crystal & symmetry & method & result \\
\hline
Ir4HgGa3 & P4/mmm, No. 123 & SCAN+rVV10 & unit cell volume (8 atoms) 114.4 Å³ \\
W2MoVS8 & Pmm2, No. 25 & PBE+D3(BJ) & unit cell volume (12 atoms) 204.9 Å³; volume per atom 17.08 Å³ \\
NaMgF3 & Cmcm, No. 63 & DFT-PBEsol & unit cell volume 220.9 Å³; number of atoms in the cell 20 \\
bcc W & - & DFT-PBEsol & unit cell volume (2 atoms) 31.34 Å³ \\
Sc4GaS3 & I4/mmm, No. 139 & DFT-r2SCAN & unit cell volume (Z = 2) 296.6 Å³ \\
NaMnP & P4/nmm & DFT-PBE & unit cell volume (Z = 2) 99.88 Å³ \\
FePb & P6/mmm, No. 191 & TM & unit cell volume 116.5 Å³; number of formula units Z 3; volume per atom 19.42 Å³ \\
InAsTe3 & R3m & vdW-DF-cx & unit cell volume (hexagonal axes, 15 atoms) 429.3 Å³ \\
RuNi3SiGe & P-6m2, No. 187 & DFT (LDA) & unit cell volume (Z = 1) 69.19 Å³ \\
Cs2Zn2SbP & Pmma, No. 51 & DFT-PBEsol & unit cell volume 376.3 Å³; number of formula units Z 2; volume per atom 31.36 Å³ \\
CaAuPb & Pnma, No. 62 & DFT-r2SCAN & unit cell volume (Z = 4) 304.0 Å³ \\
InTe & I4/mcm & PET-OMAD-S (machine-learned potential) & unit cell volume 489.1 Å³; number of atoms in the cell 16 \\